compound & symmetry & case & method & remark & result \\
\hline
natrotantite (Ta$_4$Na$_2$O$_{11}$) & - & N on the O site, site 18e at 0.75 0 0.25 & r2SCAN with HSE06 band edges & further charges may be stable & zero-phonon line for electron capture in charge state 0 3.00 eV; relaxation energy for electron capture in charge state 0 1.16 eV; mean phonon energy ħω for electron capture at q = 0 56 meV; Huang–Rhys factor S (lower bound, electron capture, q = 0) 20.6; classical electron capture barrier for charge state 0 0.74 eV; luminescence band maximum for radiative capture of an electron by the defect with charge 0 1.84 eV \\
AgInSe$_2$(101) [I$\bar{4}$2d] deposited on CuBSe$_2$(101) [I$\bar{4}$2d] & - & - & r2SCAN+rVV10 & - & work of interfacial separation 0.687 J/m2; shortest film–substrate distance 2.33 Å; interfacial dipole 0.370 eV \\
intermetallic Y$_5$Rh$_4$Ir & P4/mmm, no. 123 & - & r²SCAN & - & formation energy per atom -0.87 eV per atom \\
Ag$_3$In$_2$P$_3$O$_{12}$ & C2/c, no. 15 & at 300 K & r²SCAN & - & frequency below which phonons contribute 50% of κ$_L$ 72 1/cm; frequency below which phonons contribute 90% of κ$_L$ 350 1/cm \\
TiPbAs$_2$O$_8$ & C2/m, no. 12 & - & MACE-MPA-0 (machine-learned potential) & - & volume per atom 14.8 Å^3/atom \\
intermetallic Ti$_4$FeNi & - & slab cut parallel to the (110) plane, about 8 Å thick, with Cu for the outermost Fe & HSE & - & calculated VBM–CBM gap 0.00 eV \\
Pt(100) [Fm$\bar{3}$m] deposited on ScF$_3$(100) [Pm$\bar{3}$m] & - & - & r2SCAN+rVV10 & - & shortest film–substrate distance 2.23 Å; interfacial dipole 0.0419 eV \\
calcium selenide CaSe & P6$_3$/mmc, no. 194 & temperature: 300 & Boltzmann equation in PET-MAD, on a structure that the potential relaxed and DFT didn't & - & mean phonon thermal conductivity κ$_{ph}$ at room temperature from the Peierls-Boltzmann equation with a learned interatomic potential 7.42 W/(m·K); lattice thermal conductivity along the most conductive direction at room temperature from the Boltzmann transport equation with a machine-learned potential 8.52 W/(m·K); Boltzmann-transport lattice thermal conductivity κ$_l$ along the poorest-conducting direction at room temperature from a machine-learned force field 6.86 W/(m·K); max-to-min anisotropy ratio of the phonon thermal conductivity at room temperature from BTE calculations with a machine-learned force field 1.24; average isotopically pure lattice thermal conductivity at room temperature (BTE, machine-learning potential) 7.83 W/(m·K); mode-averaged relative phonon linewidth ⟨Γ/ω⟩ (MLFF + BTE, 300 K) 1.28 % \\
gallium aluminum phosphide GaAl$_5$P$_6$ & P$\bar{4}$m2, no. 115 & - & r²SCAN & without LO-TO splitting & top zone-centre optical mode 491 1/cm \\
intermetallic Ta$_3$Ga$_2$ & P4/mbm, no. 127 & holes in the valence band & r2SCAN+SOC & The undoped crystal's own electrons and holes change the coefficient by 10 μV/K or more up to 10²¹ per cm³ at 300 K, up to 10²¹ at 600 K and up to 10²¹ at 900 K, and the second set's often at heavier doping and lower temperature too. Those values hang on the overlap, and on giving electrons and holes the same relaxation time. HSE06 gives these bands no gap & thermopower S with 1e+18 carriers/cm³ at 600 K 17 μV K⁻¹; thermopower S with 1e+19 carriers/cm³ at 600 K 17 μV K⁻¹; thermopower S with 1e+20 carriers/cm³ at 600 K 17 μV K⁻¹; thermopower S with 1e+21 carriers/cm³ at 600 K 15 μV K⁻¹ \\
barium gold phosphide BaAu$_2$P$_2$ & I4/mmm, no. 139 & - & GGA-PBEsol & - & lowest zone-center optical phonon frequency (negative if imaginary) -44.55 1/cm \\
ordered In$_{0.5}$Ga$_{0.5}$As & Pna2$_1$, no. 33 & - & r2SCAN+rVV10 & - & largest principal value of the r2SCAN BTE lattice thermal conductivity tensor at room temperature 15.17 W/(m·K) \\
intermetallic BaSr$_3$Ca$_8$ & Cm, no. 8 & - & r²SCAN & - & K$_0$ 15 GPa \\
Ta3P6TeO24 & R3 & - & r²SCAN & - & dω/dP of the highest-frequency phonon 3.3 cm-1/GPa; γ$_i$ of the highest-frequency mode 0.14; smallest Gruneisen parameter of phonon modes at 50 cm-1 and above -0.6; bulk modulus 50 GPa \\
HgCu$_2$SiTe$_2$Se$_2$ & C2, no. 5 & interstitial H & r2SCAN+rVV10 with HSE06 band edges & - & (+/−) level relative to the valence band maximum 0.40 eV; (+/−) level's depth below the conduction band minimum 0.43 eV \\
Rh5B4 & P63/mmc & - & r²SCAN & - & mean Bader charge on rhodium atoms -0.13 e; mean Bader charge on boron atoms 0.16 e \\
NaBa2Ni3O6 & Fmmm & - & SCAN & - & largest local spin magnetic moment μ$_{spin}$ 0.361 μB \\
hafnium cobalt silicide HfCoSi & Pnma, no. 62 & - & PET-OMat-S (machine-learned potential) & - & formation energy per atom -0.86 eV per atom \\
intermetallic CaNi$_3$Al$_2$ & P6/mmm, no. 191 & - & PET-OMat-S (machine-learned potential) & - & K$_0$ 106 GPa \\
BaSiAs2 & C2/c & - & r2SCAN+rVV10 & - & volume per atom 27.0 Å^3/atom \\
CdH2SCl2 & Cmc21 & - & r2SCAN+rVV10 & - & Cl 3p orbital occupancy per atom 5.7; centroid of the occupied Cl 3p PDOS (E$_{VBM}$ = 0) -1.14 eV \\
MgZrO3 & R3c & electrons & HSE06+SOC & - & thermopower S with 1e+18 carriers/cm³ at 900 K -860 μV K⁻¹; thermopower S with 1e+19 carriers/cm³ at 900 K -661 μV K⁻¹; thermopower S with 1e+20 carriers/cm³ at 900 K -463 μV K⁻¹; thermopower S with 1e+21 carriers/cm³ at 900 K -265 μV K⁻¹ \\
Sm2O2(CN2) & P-3m1 & Tb on Sm's site, in the growth that favours it most & r2SCAN with HSE06 band edges & - & midgap formation energy 0.01 eV \\
zirconium vanadium fluoride ZrVF$_6$ & Fm$\bar{3}$m, no. 225 & - & r2SCAN+U & - & magnetization M 0.00 μB per atom \\
chalcopyrite ZnGeP$_2$ & - & -1.5% biaxial strain in the (110) plane & GAM & doubtful & m$_e$* 0.26 m_e \\
intermetallic Ca$_3$Pd$_8$Ag & R3m, no. 160 & - & r²SCAN & - & volume per atom 18.2 Å^3/atom \\
Nb(110) [Im$\bar{3}$m] contact to MnO(100) [Fm$\bar{3}$m] & - & - & r2SCAN+rVV10 with HSE06 band edges & this method failed a lab check: a barrier's change between two metals on one substrate & Schottky barrier Φ$_n$ 0.44 eV; Schottky barrier Φ$_p$ 2.57 eV \\
intermetallic MnCoNi$_{14}$ & Amm2, no. 38 & - & r²SCAN & - & orbital-resolved DOS at E$_F$ for Mn 3d (eV⁻¹ per Mn atom) 0.25; orbital-resolved DOS at E$_F$ for Co 3d (eV⁻¹ per Co atom) 0.97; orbital-resolved DOS at E$_F$ for Ni 3d (eV⁻¹ per Ni atom) 0.98 \\
cesium lanthanum bismuth sulfide Cs$_3$LaBi$_2$S$_6$ & C2/m, no. 12 & - & r2SCAN+rVV10 & - & volume per atom 30.8 Å^3/atom \\
Cu2MgSnTe4 & I-42m & electrons & HSE06+SOC & - & thermopower S with 1e+18 carriers/cm³ at 600 K -506 μV K⁻¹; thermopower S with 1e+19 carriers/cm³ at 600 K -312 μV K⁻¹; thermopower S with 1e+20 carriers/cm³ at 600 K -144 μV K⁻¹; thermopower S with 1e+21 carriers/cm³ at 600 K -61 μV K⁻¹ \\
LaTcNiSi2 & I-4m2 & - & r²SCAN & - & ρλ along the worst axis 18.9 ×10⁻¹⁶ Ω m² \\
La$_2$Cs$_2$Te$_3$S & P3m1, no. 156 & - & r2SCAN+rVV10 & - & formation energy per atom -1.85 eV per atom \\